r²SCAN+rVV10 run on Ga2O3-SiO2 glass (34.7 mol% SiO2, balance Ga2O3) (remark: a learned potential made the glass) finished: lattice vibrational entropy at room temperature = 2.15 k_B per atom, zero-point energy (ZPE) = 79.3 meV per atom